With DFT-PBEsol, we obtain for O1-LiTiS$_{2}$ ((11$\bar{2}$0) in-plane biaxial strain of +1.6%) a relative change in the (11$\bar{2}$0) interplanar spacing of -0.652 %.
With DFT-PBEsol, we obtain for ZnSiN$_{2}$ in R3m ((11$\bar{2}$0) in-plane biaxial strain of +3%) a relative change in the (11$\bar{2}$0) interplanar spacing of -1.643 %.
Calculations on Ca$_{2}$PI in R$\bar{3}$m ((11$\bar{2}$0) in-plane biaxial strain of -0.8%) with DFT-PBEsol yield a relative change in the (11$\bar{2}$0) interplanar spacing of 0.448 %.
With DFT-PBE, we obtain for NiAs-type PtSb in P63/mmc (+2% biaxial strain in the (11-20) plane) a relative change in the (11$\bar{2}$0) interplanar spacing of -2.546 %.